Computed values

* ScPdGe (space group #189): DFT (r2SCAN) vibrational contribution to the free energy at 50 K 30 meV/atom, vibrational contribution to the free energy at 100 K 26 meV/atom, vibrational contribution to the free energy at 200 K 7 meV/atom, vibrational contribution to the free energy at 298 K -24 meV/atom, vibrational contribution to the free energy at 600 K -159 meV/atom, vibrational contribution to the free energy at 1000 K -399 meV/atom
* disodium dimolybdate (space group #64): DFT (r2SCAN) vibrational contribution to the free energy at 50 K 67 meV/atom, vibrational contribution to the free energy at 100 K 65 meV/atom, vibrational contribution to the free energy at 200 K 54 meV/atom, vibrational contribution to the free energy at 298 K 34 meV/atom, vibrational contribution to the free energy at 600 K -60 meV/atom, vibrational contribution to the free energy at 1000 K -241 meV/atom
* YInSeS (space group #160): r²SCAN+rVV10 vibrational contribution to the free energy at 50 K 23 meV/atom, vibrational contribution to the free energy at 100 K 16 meV/atom, vibrational contribution to the free energy at 200 K -10 meV/atom, vibrational contribution to the free energy at 298 K -48 meV/atom, vibrational contribution to the free energy at 600 K -208 meV/atom, vibrational contribution to the free energy at 1000 K -480 meV/atom
* Ag2W2O7 (space group P-1): DFT (r2SCAN) vibrational contribution to the free energy at 50 K 63 meV/atom, vibrational contribution to the free energy at 100 K 60 meV/atom, vibrational contribution to the free energy at 200 K 45 meV/atom, vibrational contribution to the free energy at 298 K 23 meV/atom, vibrational contribution to the free energy at 600 K -81 meV/atom, vibrational contribution to the free energy at 1000 K -274 meV/atom
* Mg3Nb2O8 (space group #64): DFT (r2SCAN) vibrational contribution to the free energy at 50 K 73 meV/atom, vibrational contribution to the free energy at 100 K 72 meV/atom, vibrational contribution to the free energy at 200 K 65 meV/atom, vibrational contribution to the free energy at 298 K 51 meV/atom, vibrational contribution to the free energy at 600 K -28 meV/atom, vibrational contribution to the free energy at 1000 K -186 meV/atom
* Ga(SO4)F (space group #15): DFT (r2SCAN) vibrational contribution to the free energy at 50 K 91 meV/atom, vibrational contribution to the free energy at 100 K 90 meV/atom, vibrational contribution to the free energy at 200 K 82 meV/atom, vibrational contribution to the free energy at 298 K 68 meV/atom, vibrational contribution to the free energy at 600 K -6 meV/atom, vibrational contribution to the free energy at 1000 K -156 meV/atom
* LaCuMnSe3 (space group #11): DFT (r2SCAN) vibrational contribution to the free energy at 50 K 22 meV/atom, vibrational contribution to the free energy at 100 K 17 meV/atom, vibrational contribution to the free energy at 200 K -8 meV/atom, vibrational contribution to the free energy at 298 K -44 meV/atom, vibrational contribution to the free energy at 600 K -200 meV/atom, vibrational contribution to the free energy at 1000 K -466 meV/atom
* CuMn2GeS4 (space group I-42m): DFT (r2SCAN) vibrational contribution to the free energy at 50 K 34 meV/atom, vibrational contribution to the free energy at 100 K 30 meV/atom, vibrational contribution to the free energy at 200 K 11 meV/atom, vibrational contribution to the free energy at 298 K -18 meV/atom, vibrational contribution to the free energy at 600 K -150 meV/atom, vibrational contribution to the free energy at 1000 K -383 meV/atom
* TiRuRhGa (space group #216): DFT (r2SCAN) vibrational contribution to the free energy at 50 K 37 meV/atom, vibrational contribution to the free energy at 100 K 35 meV/atom, vibrational contribution to the free energy at 200 K 22 meV/atom, vibrational contribution to the free energy at 298 K -2 meV/atom, vibrational contribution to the free energy at 600 K -118 meV/atom, vibrational contribution to the free energy at 1000 K -331 meV/atom
* V3Se4 (space group #12): DFT (r2SCAN) vibrational contribution to the free energy at 50 K 33 meV/atom, vibrational contribution to the free energy at 100 K 31 meV/atom, vibrational contribution to the free energy at 200 K 14 meV/atom, vibrational contribution to the free energy at 298 K -13 meV/atom, vibrational contribution to the free energy at 600 K -139 meV/atom, vibrational contribution to the free energy at 1000 K -365 meV/atom
* pyrochlore Tl2Pt2O7: DFT (r2SCAN) vibrational contribution to the free energy at 50 K 67 meV/atom, vibrational contribution to the free energy at 100 K 65 meV/atom, vibrational contribution to the free energy at 200 K 55 meV/atom, vibrational contribution to the free energy at 298 K 37 meV/atom, vibrational contribution to the free energy at 600 K -52 meV/atom, vibrational contribution to the free energy at 1000 K -225 meV/atom
* Sr6CaHf(BO3)6 (space group #148): DFT (r2SCAN) vibrational contribution to the free energy at 50 K 86 meV/atom, vibrational contribution to the free energy at 100 K 85 meV/atom, vibrational contribution to the free energy at 200 K 75 meV/atom, vibrational contribution to the free energy at 298 K 58 meV/atom, vibrational contribution to the free energy at 600 K -26 meV/atom, vibrational contribution to the free energy at 1000 K -190 meV/atom
* alpha-ruthenium tetraphosphide (space group #14): DFT (r2SCAN) vibrational contribution to the free energy at 50 K 61 meV/atom, vibrational contribution to the free energy at 100 K 60 meV/atom, vibrational contribution to the free energy at 200 K 52 meV/atom, vibrational contribution to the free energy at 298 K 37 meV/atom, vibrational contribution to the free energy at 600 K -47 meV/atom, vibrational contribution to the free energy at 1000 K -215 meV/atom
* mu-Ta7Fe6: DFT (r2SCAN) vibrational contribution to the free energy at 50 K 32 meV/atom, vibrational contribution to the free energy at 100 K 29 meV/atom, vibrational contribution to the free energy at 200 K 12 meV/atom, vibrational contribution to the free energy at 298 K -17 meV/atom, vibrational contribution to the free energy at 600 K -146 meV/atom, vibrational contribution to the free energy at 1000 K -377 meV/atom
* La5Y3O12 (space group #24): DFT (r2SCAN) vibrational contribution to the free energy at 50 K 51 meV/atom, vibrational contribution to the free energy at 100 K 49 meV/atom, vibrational contribution to the free energy at 200 K 38 meV/atom, vibrational contribution to the free energy at 298 K 18 meV/atom, vibrational contribution to the free energy at 600 K -83 meV/atom, vibrational contribution to the free energy at 1000 K -274 meV/atom
* β-lithium iron(II) phosphate: r²SCAN+U vibrational contribution to the free energy at 50 K 86 meV/atom, vibrational contribution to the free energy at 100 K 85 meV/atom, vibrational contribution to the free energy at 200 K 78 meV/atom, vibrational contribution to the free energy at 298 K 65 meV/atom, vibrational contribution to the free energy at 600 K -8 meV/atom, vibrational contribution to the free energy at 1000 K -156 meV/atom
* La2ZrSe5 (space group #62): r²SCAN+rVV10 vibrational contribution to the free energy at 50 K 24 meV/atom, vibrational contribution to the free energy at 100 K 20 meV/atom, vibrational contribution to the free energy at 200 K -3 meV/atom, vibrational contribution to the free energy at 298 K -37 meV/atom, vibrational contribution to the free energy at 600 K -186 meV/atom, vibrational contribution to the free energy at 1000 K -443 meV/atom
* Zn2SiO5 (space group Imm2): DFT (r2SCAN) vibrational contribution to the free energy at 50 K 79 meV/atom, vibrational contribution to the free energy at 100 K 77 meV/atom, vibrational contribution to the free energy at 200 K 67 meV/atom, vibrational contribution to the free energy at 298 K 51 meV/atom, vibrational contribution to the free energy at 600 K -32 meV/atom, vibrational contribution to the free energy at 1000 K -196 meV/atom
* LiH3As2O7 (space group #12): DFT (r2SCAN) vibrational contribution to the free energy at 50 K 133 meV/atom, vibrational contribution to the free energy at 100 K 132 meV/atom, vibrational contribution to the free energy at 200 K 126 meV/atom, vibrational contribution to the free energy at 298 K 114 meV/atom, vibrational contribution to the free energy at 600 K 51 meV/atom, vibrational contribution to the free energy at 1000 K -82 meV/atom
* Sr4Ru4O11 (space group #1): DFT (r2SCAN) vibrational contribution to the free energy at 50 K 54 meV/atom, vibrational contribution to the free energy at 100 K 52 meV/atom, vibrational contribution to the free energy at 200 K 40 meV/atom, vibrational contribution to the free energy at 298 K 20 meV/atom, vibrational contribution to the free energy at 600 K -80 meV/atom, vibrational contribution to the free energy at 1000 K -271 meV/atom
* yttrium oxytelluride (space group #70): DFT (r2SCAN) vibrational contribution to the free energy at 50 K 45 meV/atom, vibrational contribution to the free energy at 100 K 42 meV/atom, vibrational contribution to the free energy at 200 K 27 meV/atom, vibrational contribution to the free energy at 298 K 2 meV/atom, vibrational contribution to the free energy at 600 K -112 meV/atom, vibrational contribution to the free energy at 1000 K -322 meV/atom
* dinitrogen tetraoxide (space group #14): r²SCAN+rVV10 vibrational contribution to the free energy at 50 K 111 meV/atom, vibrational contribution to the free energy at 100 K 108 meV/atom, vibrational contribution to the free energy at 200 K 95 meV/atom, vibrational contribution to the free energy at 298 K 75 meV/atom, vibrational contribution to the free energy at 600 K -14 meV/atom, vibrational contribution to the free energy at 1000 K -179 meV/atom
* Ca2InAlSe5 (space group #36): r²SCAN+rVV10 vibrational contribution to the free energy at 50 K 28 meV/atom, vibrational contribution to the free energy at 100 K 23 meV/atom, vibrational contribution to the free energy at 200 K 1 meV/atom, vibrational contribution to the free energy at 298 K -33 meV/atom, vibrational contribution to the free energy at 600 K -178 meV/atom, vibrational contribution to the free energy at 1000 K -429 meV/atom
* α-diterbium trisulfide: DFT (r2SCAN) vibrational contribution to the free energy at 50 K 34 meV/atom, vibrational contribution to the free energy at 100 K 31 meV/atom, vibrational contribution to the free energy at 200 K 13 meV/atom, vibrational contribution to the free energy at 298 K -15 meV/atom, vibrational contribution to the free energy at 600 K -143 meV/atom, vibrational contribution to the free energy at 1000 K -373 meV/atom